Computed values

Task: estimate the DFT (PBE) result for cubic BaF2 in Fm-3m.
Answer: unit cell volume (Z = 4) 238.4 Å³

Q: What does DFT (PBE) give for MgCd2ZnS2O2 in Amm2?
A: The unit cell volume is 313.4 Å³ and the number of formula units Z is 2.

Q: What does DFT-LDA give for ordered In0.8Al0.2As in R3m?
A: The unit cell volume (hexagonal axes, 30 atoms) is 802.2 Å³.

Task: estimate the SevenNet-0+D3(BJ) (machine-learned potential) result for SbGaSe2Te in R3m.
Answer: unit cell volume (hexagonal axes) 380.3 Å³, number of atoms in the cell 15 and volume per atom 25.36 Å³

Task: estimate the r2SCAN meta-GGA result for Ca in Im-3m.
Answer: unit cell volume 86.46 Å³ and number of atoms in the cell 2

Q: What does r2SCAN+rVV10 give for the silver indium tin sulfide Ag2InSnS4 in Pmn21?
A: The unit cell volume (16 atoms) is 393.9 Å³.

Task: estimate the DFT (PBE) result for S in Pm-3m.
Answer: unit cell volume 17.12 Å³ and number of atoms in the cell 1

Task: estimate the PET-OMat-S (machine-learned potential) result for CoNi intermetallic in P-3m1.
Answer: unit cell volume 43.13 Å³ and number of formula units Z 2

Task: estimate the HSEsol result for Rb2AuGaCl6 in Fm-3m.
Answer: unit cell volume 1016 Å³ and number of atoms in the cell 40

Task: estimate the MACE-MPA-0 (machine-learned potential) result for the gallium aluminum nitride GaAl2N3 in P3m1.
Answer: unit cell volume 132.1 Å³, number of atoms in the cell 12 and volume per atom 11.01 Å³

Q: What does HSE06 hybrid DFT give for the lithium palladium arsenide LiPd5As in P4/mmm?
A: The unit cell volume is 107.6 Å³, the number of atoms in the cell is 7 and the volume per atom is 15.36 Å³.

Q: What does r2SCAN meta-GGA give for BaCaYRu4Si4 in Cmmm?
A: The unit cell volume (Z = 4) is 925.3 Å³ and the volume per atom is 21.03 Å³.

Q: What does DFT (PBEsol) give for the scandium zirconium nitride ScZr2N3 in Immm?
A: The unit cell volume is 138.7 Å³ and the number of atoms in the cell is 12.

Q: What does DFT (PBE) give for the lithium lead fluoride LiPbF3 in Pm-3m?
A: The unit cell volume (5 atoms) is 60.70 Å³.

Task: estimate the MACE-MPA-0 (machine-learned potential) result for the yttrium indium aluminum nitride YInAlN3 in C2/m.
Answer: unit cell volume 296.5 Å³, number of formula units Z 4 and volume per atom 12.36 Å³

Q: What does DFT (PBEsol) give for Ba2SrPd6Sn3 intermetallic in C2/m?
A: The unit cell volume is 588.9 Å³ and the number of formula units Z is 2.